Calculations on triclinic PdPaF₆ [P1̄] with r²SCAN+rVV10 yield a conduction-band effective mass of 8.30 mₑ.
With r²SCAN+U+rVV10, we obtain for triclinic V₃OF₁₁ [P1] a conduction-band effective mass of 23.00 mₑ.
With DFT (r2SCAN), we obtain for scheelite-type YAsO₄ a conduction-band effective mass of 0.50 mₑ.
Calculations on rhombohedral Na₄CdAs₂ [R3̄m] with DFT (r2SCAN) yield a conduction-band effective mass of 0.18 mₑ.
Calculations on rhombohedral KAcS₂ [R3̄m] with r²SCAN+rVV10 yield a conduction-band effective mass of 0.60 mₑ.
With r²SCAN+U, we obtain for Cs2UIBr5 [I4mm] a conduction-band effective mass of 9.50 mₑ.
With r²SCAN+rVV10, we obtain for orthorhombic Ca₃AlAs₃ [Cmce] a conduction-band effective mass of 0.57 mₑ.
With r²SCAN+D3(BJ), we obtain for HfZr2Pt2Se10 [C2/m] a conduction-band effective mass of 0.53 mₑ.
With r²SCAN+rVV10, we obtain for C8H9BrOS [P-1] a conduction-band effective mass of 1.50 mₑ.
Calculations on tetragonal Pr₂NiO₄ [I4/mmm] with r²SCAN+U yield a conduction-band effective mass of 0.47 mₑ.
Calculations on tetragonal Li₂CdSnS₄ [I4̄2m] with hybrid DFT (HSE06) yield a conduction-band effective mass of 0.26 mₑ.
With TASK, we obtain for orthorhombic Mg₂Cd₂S₃Se [Pmm2] a conduction-band effective mass of 0.27 mₑ.
Calculations on trigonal Cm₂O₂S [P3̄m1] with DFT (r2SCAN) yield a conduction-band effective mass of 1.10 mₑ.
With hybrid DFT (HSE06), we obtain for monoclinic BeCu₂GeSeS₃ [Cm] a conduction-band effective mass of 0.35 mₑ.
With DFT-LDA, we obtain for a sheet of N2S3Cl2 [P21] (3 layers) (remark: doubtful) a conduction-band effective mass of 1.12 mₑ.
With DFT (r2SCAN), we obtain for rhombohedral Sr₄N₂HBr [R3̄m] a conduction-band effective mass of 0.86 mₑ.